Computed values

[r²SCAN] Ti₃TaC₄ (Pm-3m), neutral native C interstitial (Cᵢ), 32-atom host supercell: largest displacement magnitude among host-lattice atoms = 0.451 angstrom
[r²SCAN] Y₈MgS₄ (C2/m), neutral C at an interstitial site (Cᵢ), 26-atom host supercell: largest displacement magnitude among host-lattice atoms = 0.391 angstrom